Calculated properties

* Ti6Sn5 (space group P63/mmc): DFT-r2SCAN unit-cell volume (Z = 2) 423.7 Å³, volume per atom 19.26 Å³
* Ca6Cu2AuBi3 (space group Immm): PET-OMat-S (machine-learned potential) unit-cell volume (Z = 2) 656.9 Å³
* MgZnSi2P4 (space group I-4): DFT-r2SCAN unit-cell volume (16 atoms) 318.5 Å³, volume per atom 19.91 Å³
* Nb4Zn3 (space group P6/mmm): SOGGA unit-cell volume 109.3 Å³, number of atoms in the cell 7, volume per atom 15.61 Å³
* CaCo5 (space group P6/mmm): SevenNet-l3i5 (machine-learned potential) unit-cell volume (Z = 1) 84.01 Å³
* PbTa(BF4)F6 (space group P1): r²SCAN+rVV10 unit-cell volume 179.4 Å³, number of atoms in the cell 13
* MnPt2Ni9 (space group P-3m1): SOGGA11 unit-cell volume 151.7 Å³, number of formula units Z 1, volume per atom 12.64 Å³
* ZnNiF5 (space group C2): r²SCAN+U unit-cell volume (Z = 4) 310.0 Å³
* In4GaNAs4 (space group I-4m2): DFT-PBEsol unit-cell volume 481.8 Å³, number of formula units Z 2
* NbSCl (space group Pmmn): vdW-DF3-opt2 unit-cell volume 115.7 Å³, number of formula units Z 2
* SrPtGe3 (space group Fmm2): SG4 unit-cell volume 402.8 Å³, number of atoms in the cell 20
* Mg4Cd2Y3Ag3 (space group Imm2): DFT-HSE06 unit-cell volume (Z = 2) 528.1 Å³
* MnFeNiGa (space group F-43m): DFT-PBEsol unit-cell volume 181.9 Å³, number of formula units Z 4
* CsBH2F2 (space group Imm2): DFT-r2SCAN unit-cell volume (Z = 2) 207.6 Å³
* Ga5Sb4As (space group R3m): PBE+D3(BJ) unit-cell volume (hexagonal axes) 837.0 Å³, number of formula units Z 3, volume per atom 27.90 Å³
* CdY2Ag (space group P4/mmm): r²SCAN+SOC unit-cell volume (Z = 1) 99.73 Å³, volume per atom 24.93 Å³